Calculated properties

With a learned potential, harmonic, at constant volume, without any electrons' part, on a structure that the potential relaxed and DFT didn't, we obtain for Zn3MnS4 (I-42m) a harmonic heat capacity at 298 K by a learned potential of 180.0 J/(mol K).

With PET-MAD, harmonic, at constant volume, on a structure that the potential relaxed and DFT didn't, we obtain for SrAgNbO4 (C2/c) a harmonic heat capacity at 298 K by a learned potential of 141.4 J/(mol K).

With PET-OMat, harmonic, at constant volume, on a structure that the potential relaxed and DFT didn't, we obtain for Co4Si3 (Pnma) a harmonic heat capacity at 298 K by a learned potential of 154.0 J/(mol K).

Calculations on In2AsTe (R-3m) with a learned potential, harmonic, at constant volume, without any electrons' part, on a structure that the potential relaxed and DFT didn't yield a harmonic heat capacity at 298 K by a learned potential of 97.6 J/(mol K).